Calculated properties

compound & space group & functional & remark & total magnetic moment [μB/formula unit] \\
\hline
tetragonal GdTe2 & P4/nmm, #129 & HSE06 hybrid DFT & other calculations of this phase find no net moment & 6.96 \\